First-principles data

orthorhombic NiPtRuTa (space group No. 47) / r2SCAN / volume of the unit cell: 56.38 Å³ / number of formula units Z: 1 / volume per atom: 14.09 Å³
trigonal cesium bismuth bromide (space group No. 164) / BLYP / volume of the unit cell: 648.9 Å³ / number of atoms in the cell: 14
tetragonal O6Pb2SnTi (space group No. 123) / PBEsol / volume of the unit cell (10 atoms): 128.1 Å³
La4BiS7 (space group P-4m2) / HSE06 / volume of the unit cell (12 atoms): 287.2 Å³
orthorhombic CdSe2Zn (space group No. 26) / OFR2 / volume of the unit cell: 201.2 Å³ / number of atoms in the cell: 8
orthorhombic Cu2Fe3Ir3 (space group No. 65) / PET-OMat-S (machine-learned potential) / volume of the unit cell (16 atoms): 206.8 Å³ / volume per atom: 12.92 Å³
cubic Fe7Zn (space group No. 229) / r2SCAN / volume of the unit cell (16 atoms): 190.1 Å³
orthorhombic FeSbTi (space group No. 62) / r2SCAN / volume of the unit cell (12 atoms): 205.0 Å³
NaTi2PbO6 (space group C2/c) / PBEsol / volume of the unit cell (40 atoms): 600.2 Å³ / volume per atom: 15.01 Å³
tetragonal CrNi9Rh2 (space group No. 123) / HSE06 / volume of the unit cell: 142.4 Å³ / number of atoms in the cell: 12
Ba2CuO4 (space group I4/mmm) / HSE06 / volume of the unit cell: 207.2 Å³ / number of formula units Z: 2
Ti5CN4 (space group P-6m2) / r2SCAN / volume of the unit cell: 99.61 Å³ / number of atoms in the cell: 10
tetragonal Co8Hf (space group No. 139) / PBEsol / volume of the unit cell (18 atoms): 204.5 Å³
tetragonal AsLa2SbTe (space group No. 129) / r2SCAN / volume of the unit cell (10 atoms): 315.2 Å³
triclinic GeO6V2 (space group No. 2) / HSE06 / volume of the unit cell (Z = 1): 92.97 Å³
Mg2BiSbN4 (space group I-4m2) / revPBE / volume of the unit cell: 213.2 Å³ / number of formula units Z: 2